Computed values

[hybrid DFT (HSE06)] Nb2PdSi2 (P4/mbm), (100) surface, 15.9 Å film: workfunction = 3.83 eV
[DFT (r2SCAN)] CaMn2Ge2H (P4/mmm, tetragonal), (112) face: workfunction = 3.93 eV
[DFT (r2SCAN)] La5Ru2Sn (I4/mcm), (101) surface, ending in La over Ru: workfunction = 2.58 eV
[DFT (r2SCAN)] Hf2GaGe (P2_1/m, monoclinic), (012) face: workfunction = 4.40 eV
[DFT (r2SCAN)] NiAs-type manganese bismuth, (10-10) face, outermost layer Bi, subsurface 2 Mn: workfunction = 4.36 eV
[DFT (r2SCAN)] Zr4CN3 (Pm-3m, cubic), (110) face, outermost layer a half-occupied layer of Zr2N2, subsurface Zr2CN: workfunction = 2.26 eV
[DFT (r2SCAN)] CoNiB (Fmmm, orthorhombic), (101) face: workfunction = 4.72 eV
[DFT (r2SCAN)] CaMg2Ga (Cmcm, orthorhombic), (100) face, outermost layer CaMg2Ga, subsurface CaMg2Ga: workfunction = 3.48 eV